DFT results

KPt₂S₃ (potassium platinum sulfide) (R3̄m, rhombohedral), 600 K by DFT (r2SCAN) => lattice thermal conductivity (κl) along [100] 2.3 W m-1 K-1, b-axis lattice thermal conductivity 2.3 W m-1 K-1, lattice thermal conductivity along the c axis 0.33 W m-1 K-1
FeRhIrAl intermetallic (F4̄3m, cubic) by DFT (r2SCAN) => N(EF) 0.53 per eV per atom
Ca₂ZnAsP (Cmc2₁, orthorhombic), 600 K by DFT (r2SCAN) => lattice thermal conductivity along the a axis within a single 100 nm grain 1.8 W m-1 K-1, lattice thermal conductivity along the b axis within a single 100 nm grain 0.85 W m-1 K-1, lattice thermal conductivity along the c axis within a single 100 nm grain 1.2 W m-1 K-1
Co3Sb(PO4)4 (Pm) by hybrid DFT (HSE06) => largest sphere-integrated Co moment magnitude 3.06 μB, largest sphere-integrated O moment magnitude 0.15 μB
TlMn₂Cl₆ (thallium manganese chloride) (P3̄1m, trigonal), (21̄1̄2)-oriented surface by r2SCAN+U+rVV10 (remark: may be polar) => γ_surf 0.36 J/m^2
BiMgO(AsO₄) (P1̄, triclinic), 300 K by DFT (r2SCAN) => frequency ω at which the normalized cumulative κL of 100 nm grains reaches 50% 54 cm-1, frequency ω at which the normalized cumulative κL of 100 nm grains reaches 90% 237 cm-1
CaNi₄B (calcium nickel boride) (P6/mmm, hexagonal) by DFT (r2SCAN) => width of the photon-energy range with hyperbolic dispersion 0.00 eV, average interband ε₂ between 800 and 2500 nm 41
Sc₂RhAl intermetallic (Fm3̄m, cubic) by DFT (r2SCAN) => unscreened Drude plasma energy 4.23 eV, lowest plasmon excitation energy 13.90 eV, total solar absorptance of an opaque surface 47 %, T_lum (film thickness 10 nm) 49 %, average interband ε₂ between 800 and 2500 nm 33
PN₂H (P2₁2₁2₁, orthorhombic), mobile holes (h⁺) by HSE06 + spin-orbit coupling => Seebeck coefficient (1e+18 cm⁻³ doping, 600 K) 631 uV/K, Seebeck coefficient (1e+19 cm⁻³ doping, 600 K) 433 uV/K, Seebeck coefficient (1e+20 cm⁻³ doping, 600 K) 241 uV/K, Seebeck coefficient (1e+21 cm⁻³ doping, 600 K) 89 uV/K
CaLa₂Ta₂N₆ (calcium lanthanum tantalum nitride) (I4/mmm, tetragonal), mobile holes (h⁺) by HSE06 + spin-orbit coupling => Seebeck coefficient (1e+18 cm⁻³ doping, 600 K) 575 uV/K, Seebeck coefficient (1e+19 cm⁻³ doping, 600 K) 382 uV/K, Seebeck coefficient (1e+20 cm⁻³ doping, 600 K) 187 uV/K, Seebeck coefficient (1e+21 cm⁻³ doping, 600 K) 63 uV/K
Rb₄US₅ (rubidium uranium sulfide) (I4, tetragonal) by r2SCAN+rVV10 shifted to the HSE06 gap => calculated offset of the absorption onset above the band gap 0.32 eV, lowest photon energy with direct absorption coefficient α_dir ≥ 10 μm⁻¹ 2.58 eV, direct contribution to the absorption coefficient at 589 nm 0.00 per μm, η_max of an ideal 0.5 μm thick solar cell (direct transitions only) 9.6 %
LaYCo₂ intermetallic (Amm2, orthorhombic) by DFT (r2SCAN) => DOS near EF (about ±0.4 eV) 0.580 states/eV per atom, DOS spin polarization near EF 6.82 %, frequency of the highest optical mode at Γ in the computed cell 318.3 cm-1, maximum local spin moment 1.260 μB, mixing enthalpy with respect to P63/mmc LaCo and P63/mmc YCo 23.29 meV atom⁻¹
Mg₂Rh intermetallic (P6̄2m, hexagonal) by DFT (r2SCAN) => mean net atomic charge of Mg from Bader analysis 1.50 e, mean net atomic charge of Rh from Bader analysis -3.00 e
TiIrNiGe (titanium iridium nickel germanide) (I4̄m2, tetragonal) by DFT (r2SCAN) => cell volume per atom 13.5 Å³/atom
CuNbO₃ (copper niobium oxide) (R3c, rhombohedral) by r2SCAN+U => magnetization M 0.00 μB per atom
PaHTeS (R3m) by r2SCAN+rVV10 => number of 6d electrons per protactinium atom in filled states 2.9, number of 5f electrons per protactinium atom in filled states 1.6, Pa 5f-band center vs. VBM (occupied states) -1.35 eV, number of 1s electrons per hydrogen atom in filled states 1.0, H 1s-band center vs. VBM (occupied states) -3.87 eV, number of 5s electrons per tellurium atom in filled states 1.7
Cs₂PdI₆ (cesium palladium iodide) (I4/mmm, tetragonal) by r2SCAN+rVV10 => mean net atomic charge of Cs from Bader analysis 0.82 e, mean net atomic charge of Pd from Bader analysis 0.20 e, mean net atomic charge of I from Bader analysis -0.31 e
MgHgSe₂ (magnesium mercury selenide) (Pmn2₁, orthorhombic) by DFT-PBEsol (remark: without LO-TO splitting) => highest Γ-point phonon frequency 256 cm-1
PbSe₂ (lead selenide) (Pa3̄, cubic), (110)-oriented surface, 10.1-Å-thick slab by HSE12 => calculated VBM–CBM gap 1.75 eV
ZrCrPt6 (P4/mmm) by DFT (r2SCAN) => Zr-site Vzz -0.96 ×10²¹ V/m², EFG asymmetry (Zr) 0.00, absolute value of eQV_zz/h at the zirconium nucleus 4.07 MHz, highest nuclear quadrupole resonance frequency of zirconium 1.22 MHz, Cr-site Vzz -2.04 ×10²¹ V/m², EFG asymmetry (Cr) 0.00
Ba₂CuO₂F (R3̄m, rhombohedral), electron transport by HSE06 + spin-orbit coupling => Seebeck coefficient (1e+18 cm⁻³ doping, 900 K) -762 uV/K, Seebeck coefficient (1e+19 cm⁻³ doping, 900 K) -564 uV/K, Seebeck coefficient (1e+20 cm⁻³ doping, 900 K) -367 uV/K, Seebeck coefficient (1e+21 cm⁻³ doping, 900 K) -177 uV/K
Ca₃Cr₂Ti₃O₁₂ (calcium chromium titanium oxide) (Ia3̄d, cubic), 600 K by r2SCAN+U => cubic force at classical thermal amplitudes (% of harmonic) 21, % of heat-carrying phonon scattering from 4ph processes 8, coherence contribution to lattice thermal conductivity in percent 39
Rb₂Au₆Se₃S (Cm, monoclinic) by DFT-PBEsol => directionally averaged hole effective mass (harmonic mean) 0.360 m₀, shear modulus (VRH average) 6.74 GPa, polycrystalline Young's modulus (Hill) 17.60 GPa, Poisson's ratio (Hill) 0.305, longitudinal sound velocity vl (polycrystalline) 1.725 km/s
Fe₈Hg intermetallic (I4/mmm, tetragonal) by DFT (r2SCAN) => density ρ 9.318 g/cc, average nearest-neighbor distance 2.455 Å, unit cell dimension a 8.712 Å, cell parameter along the c axis 3.040 Å, mean bond length between the Hg site and its 8 nearest neighbours 2.663 Å